| Crystal | Symmetry | System | Method | Remark | Result |
|---|---|---|---|---|---|
| Na2TbAcSe4 | P2/m | - | HSE06 | 4f levels left out | theoretical smallest direct gap 2.87 eV; theoretical electronic band gap E_g with SOC included 2.68 eV; theoretical minimum vertical band gap in the presence of SOC 2.72 eV |
| Ca8AgGa2 | C2/m | - | r2SCAN | metallic, and in good metals electrons carry most of the heat | bulk modulus divided by modulus of rigidity 1.68; longitudinal speed of sound 4.15 km s⁻¹; transverse elastic wave velocity v_t 2.39 km s⁻¹; average sound speed v_avg 2.65 km s⁻¹; Debye temperature 250 K; minimum phonon thermal conductivity 0.50 W/mK |
| marcasite-type OsTe2 | - | arsenic incorporated on the tellurium sublattice (As_Te), at the allowed chemical potentials that minimize its formation energy | r2SCAN with HSE06 band edges | - | midgap formation energy 0.69 eV |
| Pna21 ZnSiN2(010) on P42/nmc HfO2(100), fit 2 | - | - | r2SCAN+rVV10 | - | W_sep 1.95 J m-2; minimum distance across the interface d_min 1.62 Å; interface dipole 2.13 eV |
| Mg3ZnSe4 | P-43m | aluminum incorporated on the zinc sublattice (Al_Zn), at the allowed chemical potentials that minimize its formation energy | r2SCAN+rVV10 with HSE06 band edges | - | midgap formation energy -0.43 eV |
| Zr2Pt2InSb | I-42d | - | r2SCAN | - | CBM effective mass 0.95 m₀ |
| CaAg2RhF8 | P2/m | - | r2SCAN | - | Ag-site V_zz -4.48 ×10²¹ V/m²; silver electric field gradient (EFG) asymmetry parameter 0.80; Ca-site V_zz 4.60 ×10²¹ V/m²; calcium electric field gradient (EFG) asymmetry parameter 0.34; Ca NQCC (absolute value) 4.54 MHz; max. NQR freq. (Ca) 0.962 MHz |
| Ti3Co | Immm | +3% shear strain between [100] and [001] | MEAM (force field) | doubtful: it relaxed to a cell whose proportions differ from the given one's by over 8% | wavenumber of the lowest-lying optical phonon at the Brillouin zone centre (negative if imaginary) 122.1 cm-1 |
| LaN2 | I4/mmm | - | PBEsol | - | electronic density of states near the Fermi level (within about 0.2 eV) 0.645 states/eV per atom; average Fermi velocity 4.672 10⁵ m/s; orientationally averaged unscreened plasma frequency 5.755 eV; basal-plane Drude plasma energy ħω_p 4.962 eV; c-axis Drude plasma frequency 7.078 eV; (ρλ)_avg over directions 8.556 10⁻¹⁶ Ω m² |
| CaSc2Se4 | P2/m | temperature: 600 K | r2SCAN+rVV10 | - | median mean free path of heat carriers 10 nm; median v_g of heat-carrying phonons 2.2 km s⁻¹; κ-weighted median phonon relaxation time 4.9 ps |
| BaMnO2 | Cmcm | - | r2SCAN | - | electronic density of states near the Fermi level (within about 0.2 eV) 0.174 states/eV per atom; spin polarization P close to the Fermi level -9.88 %; maximum spin magnetic moment on a single atom 3.302 μB |
| CaZr(BO3)2 | R-3 | n-type conduction | HSE06 with spin–orbit coupling | - | thermoelectric power at 600 K and a carrier density of 1e+18 cm⁻³ -757 uV/K; thermoelectric power at 600 K and a carrier density of 1e+19 cm⁻³ -559 uV/K; thermoelectric power at 600 K and a carrier density of 1e+20 cm⁻³ -362 uV/K; thermoelectric power at 600 K and a carrier density of 1e+21 cm⁻³ -171 uV/K |
| BaAu2GaSn | I-4m2 | - | r2SCAN | - | colour parameter L* 83; a* value -2; b* value 5; metric chroma C*_ab 5 |
| cubic perovskite RbCaH3 | - | n-type conduction | r2SCAN with spin–orbit coupling | - | thermoelectric power at 900 K and a carrier density of 1e+18 cm⁻³ -650 uV/K; thermoelectric power at 900 K and a carrier density of 1e+19 cm⁻³ -452 uV/K; thermoelectric power at 900 K and a carrier density of 1e+20 cm⁻³ -258 uV/K; thermoelectric power at 900 K and a carrier density of 1e+21 cm⁻³ -97 uV/K |
| Li2GeF6 | P42/mnm | holes | HSE06 with spin–orbit coupling | - | thermoelectric power at 300 K and a carrier density of 1e+18 cm⁻³ 655 uV/K; thermoelectric power at 300 K and a carrier density of 1e+19 cm⁻³ 457 uV/K; thermoelectric power at 300 K and a carrier density of 1e+20 cm⁻³ 263 uV/K; thermoelectric power at 300 K and a carrier density of 1e+21 cm⁻³ 100 uV/K |
| Bi2AsSe | R-3m | - | r2SCAN+rVV10 | - | magnetic moment 0.0 Bohr magnetons per atom |